First-principles data

crystal	method	interface separation energy [J m⁻²]	minimum distance across the interface d_min [Å]	interface dipole [eV]
KNdS2(10-14)/CuInSe2(110) stack	r2SCAN+rVV10	0.556	2.20	-1.57